Computed values

Al2 Cu2 Hf1 Mg1 Pd2 (P4̄m2) | r²SCAN | density of states at the Fermi level with spin-orbit coupling 0.38 per eV per atom
Ag1 Pt12 Sn3 (P4/mmm) | r²SCAN | density of states at the Fermi level with spin-orbit coupling 0.58 per eV per atom
La6RhAu3 (P21/c) | r²SCAN | density of states at the Fermi level with spin-orbit coupling 0.97 per eV per atom
S1 Si3 Te3 Y8 (R3̄m) | r2SCAN+rVV10 | density of states at the Fermi level with spin-orbit coupling 0.38 per eV per atom
Os2 Pu1 Si2 (I4/mmm) | r²SCAN | density of states at the Fermi level with spin-orbit coupling 0.75 per eV per atom
Al4 Au1 Ge2 Y1 (R3̄m) | r²SCAN | density of states at the Fermi level with spin-orbit coupling 0.19 per eV per atom
Ca4 Ga3 Ir1 (Pmm2) | r²SCAN | density of states at the Fermi level with spin-orbit coupling 0.55 per eV per atom
Fe5Pd5Pt2 (C2/m) | r²SCAN | density of states at the Fermi level with spin-orbit coupling 0.61 per eV per atom
Hf3 Ni4 Si2 (P6̄2m) | r²SCAN | density of states at the Fermi level with spin-orbit coupling 0.83 per eV per atom | binding energy per atom relative to free atoms (SOC included) 5.77 eV per atom
Hg2SnSiAs4 (I-4) | r2SCAN+rVV10 | density of states at the Fermi level with spin-orbit coupling 0.002 per eV per atom
CaAuIn4 (Pmma) | r²SCAN | density of states at the Fermi level with spin-orbit coupling 0.39 per eV per atom
Ca6 In5 Sn1 (Cmmm) | r²SCAN | density of states at the Fermi level with spin-orbit coupling 0.44 per eV per atom
Ca2 Ga1 Sn2 (C2/m) | r²SCAN | density of states at the Fermi level with spin-orbit coupling 0.35 per eV per atom
B2 O6 Pt1 Yb2 (P1̄) | r²SCAN | density of states at the Fermi level with spin-orbit coupling 0.73 per eV per atom
Eu3 O10 Os2 (C2/m) | r²SCAN | density of states at the Fermi level with spin-orbit coupling 0.78 per eV per atom
As1 Ca1 Pt1 (I4₁md) | r²SCAN | density of states at the Fermi level with spin-orbit coupling 0.37 per eV per atom
Ag2 Au1 Mg3 Sc2 (P4̄m2) | r²SCAN | density of states at the Fermi level with spin-orbit coupling 0.52 per eV per atom
Na4 Pa1 Pu3 S8 (R3̄m) | r²SCAN | density of states at the Fermi level with spin-orbit coupling 0.64 per eV per atom
B1 C1 Hf1 Ni1 (P4/nmm) | r²SCAN | density of states at the Fermi level with spin-orbit coupling 0.49 per eV per atom | binding energy per atom relative to free atoms (SOC included) 6.78 eV per atom
Tl3CeRh2S6 (C2/m) | r²SCAN | density of states at the Fermi level with spin-orbit coupling 0.28 per eV per atom
Au4 Ga3 Sb1 Sr2 (P4̄m2) | r²SCAN | density of states at the Fermi level with spin-orbit coupling 0.43 per eV per atom
Ag2 Au9 La3 (Immm) | r²SCAN | density of states at the Fermi level with spin-orbit coupling 0.43 per eV per atom
Pd3 Sb2 Sr2 (P2₁/c) | r2SCAN+rVV10 | density of states at the Fermi level with spin-orbit coupling 0.16 per eV per atom
Os4 P12 Y1 (Im3̄) | r²SCAN | density of states at the Fermi level with spin-orbit coupling 0.29 per eV per atom | binding energy per atom relative to free atoms (SOC included) 5.11 eV per atom